Simulation summary

* Fe3Co5 (space group Fmmm, orthorhombic): r2SCAN interband contribution to ε_2 at 3 eV 18, interband contribution to ε_2 at 5 eV 4.8
* BaTa2Nb2O6 (space group P4/mmm, tetragonal): r2SCAN interband contribution to ε_2 at 3 eV 8.2, interband contribution to ε_2 at 5 eV 4.1
* Ca3Mg2Al (space group P4/mmm, tetragonal): r2SCAN interband contribution to ε_2 at 0.5 eV 67, interband contribution to ε_2 at 0.75 eV 25, interband contribution to ε_2 at 1 eV 12, interband contribution to ε_2 at 1.25 eV 8.1, interband contribution to ε_2 at 1.5 eV 13, interband contribution to ε_2 at 2 eV 12
* MgAu3Zn2 (space group P4/mmm, tetragonal): r2SCAN interband contribution to ε_2 at 3 eV 4.4, interband contribution to ε_2 at 5 eV 3.5
* Sc2As (space group P-62m, hexagonal): r2SCAN interband contribution to ε_2 at 0.5 eV 41, interband contribution to ε_2 at 0.75 eV 31, interband contribution to ε_2 at 1 eV 18, interband contribution to ε_2 at 1.25 eV 19, interband contribution to ε_2 at 1.5 eV 22, interband contribution to ε_2 at 2 eV 14
* Sr2Ag4InGa3 (space group P-4m2): r2SCAN interband contribution to ε_2 at 0.5 eV 93, interband contribution to ε_2 at 0.75 eV 43, interband contribution to ε_2 at 1 eV 28, interband contribution to ε_2 at 1.25 eV 23, interband contribution to ε_2 at 1.5 eV 23, interband contribution to ε_2 at 2 eV 11
* Sr2MgNi3As4 (space group P-4m2, tetragonal): r2SCAN interband contribution to ε_2 at 0.5 eV 57, interband contribution to ε_2 at 0.75 eV 45, interband contribution to ε_2 at 1 eV 20, interband contribution to ε_2 at 1.25 eV 12, interband contribution to ε_2 at 1.5 eV 9.0, interband contribution to ε_2 at 2 eV 4.1
* V5Mn4Fe (space group P4/mmm, tetragonal): r2SCAN interband contribution to ε_2 at 0.5 eV 42, interband contribution to ε_2 at 0.75 eV 33, interband contribution to ε_2 at 1 eV 31, interband contribution to ε_2 at 1.25 eV 21, interband contribution to ε_2 at 1.5 eV 19, interband contribution to ε_2 at 2 eV 19
* Ba2SrPt4Sn3 (space group P-4m2): r2SCAN interband contribution to ε_2 at 0.5 eV 72, interband contribution to ε_2 at 0.75 eV 41, interband contribution to ε_2 at 1 eV 24, interband contribution to ε_2 at 1.25 eV 16, interband contribution to ε_2 at 1.5 eV 19, interband contribution to ε_2 at 2 eV 11
* BaSr2Ga4 (space group Immm, orthorhombic): r2SCAN interband contribution to ε_2 at 0.5 eV 25, interband contribution to ε_2 at 0.75 eV 20, interband contribution to ε_2 at 1 eV 18, interband contribution to ε_2 at 1.25 eV 18, interband contribution to ε_2 at 1.5 eV 18, interband contribution to ε_2 at 2 eV 13
* Ag8Zn (space group I4/mmm, tetragonal): r2SCAN interband contribution to ε_2 at 0.5 eV 67, interband contribution to ε_2 at 0.75 eV 21, interband contribution to ε_2 at 1 eV 8.0, interband contribution to ε_2 at 1.25 eV 3.8, interband contribution to ε_2 at 1.5 eV 2.1, interband contribution to ε_2 at 2 eV 0.88
* Zr5Co2 (space group C2/c, monoclinic): r2SCAN interband contribution to ε_2 at 3 eV 17, interband contribution to ε_2 at 5 eV 9.5
* Sr2CuAl (space group R3m, rhombohedral): r²SCAN+rVV10 interband contribution to ε_2 at 0.5 eV 54, interband contribution to ε_2 at 0.75 eV 51, interband contribution to ε_2 at 1 eV 28, interband contribution to ε_2 at 1.25 eV 20, interband contribution to ε_2 at 1.5 eV 12, interband contribution to ε_2 at 2 eV 5.2
* Sb5Se5S2 (space group C2/m, monoclinic): r²SCAN+rVV10 interband contribution to ε_2 at 3 eV 18, interband contribution to ε_2 at 5 eV 7.0
* SrAcZn2 (space group Fm-3m, cubic): r2SCAN interband contribution to ε_2 at 0.5 eV 36, interband contribution to ε_2 at 0.75 eV 48, interband contribution to ε_2 at 1 eV 35, interband contribution to ε_2 at 1.25 eV 24, interband contribution to ε_2 at 1.5 eV 20, interband contribution to ε_2 at 2 eV 20
* RhPdCuGa (space group F-43m, cubic): r2SCAN interband contribution to ε_2 at 3 eV 11, interband contribution to ε_2 at 5 eV 5.3
* C14 FeBe2: r2SCAN interband contribution to ε_2 at 0.5 eV 47, interband contribution to ε_2 at 0.75 eV 44, interband contribution to ε_2 at 1 eV 37, interband contribution to ε_2 at 1.25 eV 30, interband contribution to ε_2 at 1.5 eV 24, interband contribution to ε_2 at 2 eV 22
* LaCo5P2 (space group Immm, orthorhombic): r2SCAN interband contribution to ε_2 at 3 eV 11, interband contribution to ε_2 at 5 eV 6.9
* Ba6Sn2NF (space group Fm-3m, cubic): r²SCAN+rVV10 interband contribution to ε_2 at 3 eV 8.1, interband contribution to ε_2 at 5 eV 4.5
* CaScAgAu (space group P4mm, tetragonal): r2SCAN interband contribution to ε_2 at 3 eV 5.9, interband contribution to ε_2 at 5 eV 4.7
* Zr3ZnC (space group Cmmm, orthorhombic): r2SCAN interband contribution to ε_2 at 0.5 eV 41, interband contribution to ε_2 at 0.75 eV 32, interband contribution to ε_2 at 1 eV 26, interband contribution to ε_2 at 1.25 eV 26, interband contribution to ε_2 at 1.5 eV 26, interband contribution to ε_2 at 2 eV 18
* TaNbWMn (space group F-43m, cubic): r2SCAN interband contribution to ε_2 at 3 eV 22, interband contribution to ε_2 at 5 eV 15
* Zr2Pd9In (space group P4/mmm, tetragonal): r2SCAN interband contribution to ε_2 at 3 eV 15, interband contribution to ε_2 at 5 eV 7.8
* Mg5PdPt6 (space group Immm): r2SCAN interband contribution to ε_2 at 0.5 eV 82, interband contribution to ε_2 at 0.75 eV 48, interband contribution to ε_2 at 1 eV 31, interband contribution to ε_2 at 1.25 eV 24, interband contribution to ε_2 at 1.5 eV 19, interband contribution to ε_2 at 2 eV 18
* TaRh2Zn (space group I4/mmm): r2SCAN interband contribution to ε_2 at 0.5 eV 18, interband contribution to ε_2 at 0.75 eV 22, interband contribution to ε_2 at 1 eV 30, interband contribution to ε_2 at 1.25 eV 24, interband contribution to ε_2 at 1.5 eV 18, interband contribution to ε_2 at 2 eV 16
* CaAu2Bi2 (space group P21/m): r²SCAN+rVV10 interband contribution to ε_2 at 3 eV 15, interband contribution to ε_2 at 5 eV 5.6
* Pd8Au2Ge (space group C2/m): r2SCAN interband contribution to ε_2 at 0.5 eV 125, interband contribution to ε_2 at 0.75 eV 70, interband contribution to ε_2 at 1 eV 51, interband contribution to ε_2 at 1.25 eV 39, interband contribution to ε_2 at 1.5 eV 29, interband contribution to ε_2 at 2 eV 19
* Mg4Ag2Ga5 (space group P2/m): r2SCAN interband contribution to ε_2 at 3 eV 9.2, interband contribution to ε_2 at 5 eV 2.4
* PaRuGa2 (space group P2_1/m, monoclinic): r2SCAN interband contribution to ε_2 at 0.5 eV 46, interband contribution to ε_2 at 0.75 eV 33, interband contribution to ε_2 at 1 eV 27, interband contribution to ε_2 at 1.25 eV 24, interband contribution to ε_2 at 1.5 eV 24, interband contribution to ε_2 at 2 eV 28
* YPt7Sn2Ge2 (space group I4/mmm, tetragonal): r2SCAN interband contribution to ε_2 at 3 eV 15, interband contribution to ε_2 at 5 eV 6.0
* Hf2Pd4Cu3 (space group C2/m, monoclinic): r2SCAN interband contribution to ε_2 at 3 eV 17, interband contribution to ε_2 at 5 eV 11
* Ti4C2AsTe (space group P-6m2, hexagonal): r2SCAN interband contribution to ε_2 at 0.5 eV 57, interband contribution to ε_2 at 0.75 eV 37, interband contribution to ε_2 at 1 eV 34, interband contribution to ε_2 at 1.25 eV 27, interband contribution to ε_2 at 1.5 eV 18, interband contribution to ε_2 at 2 eV 16